{"formula": "RaCrP2O7", "sg": "P-1, triclinic", "xc": "HSE", "maximum absolute local magnetic moment on Cr (atomic-sphere integration) [μB]": 3.13}
{"formula": "barium aluminum niobium oxide (Ba2AlNbO6)", "sg": "Fm-3m, cubic", "case": "Tm on the Ba site (Tm_Ba)", "xc": "r²SCAN with HSE06 band edges", "remark": "further charges may be stable", "FWHM at room temperature of the luminescence from hole capture by a centre of charge 0 [eV]": 0.67}
{"formula": "manganese palladium germanide (MnPd2Ge)", "sg": "Cmcm, orthorhombic", "xc": "PBEsol+DMFT", "largest screened d-shell local moment in the paramagnetic phase [μB]": 3.846, "largest instantaneous d-shell magnetic moment [μB]": 3.938}
{"formula": "calcium tantalum oxide (Ca2Ta2O7)", "sg": "C2/m, monoclinic", "case": "(110) face, thickness t = 10.9 Å", "xc": "GGA-PBEsol", "surface energy [J/m2]": 0.80}